Computed values

When LiNe₆₃ [Fm3̄m, cubic] is calculated with harmonic phonons (r²SCAN+rVV10, with PBEsol's Born charges), the zero-point energy (ZPE) calculated with r2SCAN is 13.4 meV atom⁻¹, the r2SCAN vibrational entropy at 298 K is 3424 J/(mol K) and the harmonic vibrational heat capacity at 298 K calculated with r2SCAN is 1581 J/(mol K). We ran r²SCAN+rVV10, harmonic on Bi₃Cd₂PSn₂ [C2, monoclinic] and found that its zero-point energy (ZPE) calculated with r2SCAN is 21.6 meV atom⁻¹ and its r2SCAN vibrational entropy at 298 K is 376.0 J/(mol K).